Computed values

formula; symmetry; case; functional; result
HgGaTeI; P3m1; -; DFT (LDA); volume 32 Å³/atom
GaAl4Sb5; Imm2; H_i center; r²SCAN+rVV10 with HSE06 band edges; "transition level above valence band (+1/-1) 0.55 eV; transition level below conduction band (+1/-1) 1.05 eV"